DFT results

B1WC gives CsZnInBr4Cl2 in C2 a calculated E_gap of 4.18 eV. r2SCAN+rVV10 gives FeIn2SiSe6 in P-1 a maximum atomic magnetic moment μ_max of 3.26 μ_B, a spontaneous magnetization of 0.00 T and a ferromagnetic stabilization energy relative to the lowest competing magnetic order of -16 meV per magnetic atom. GGA-PBEsol gives Ta2ReC2 in I4/mmm a shear modulus μ of 199.5 GPa and a Young's modulus of 497 GPa. r2SCAN+D3(BJ) predicts that CaMnAs in P4/nmm has a net magnetic moment μ of 1.33 μB/atom.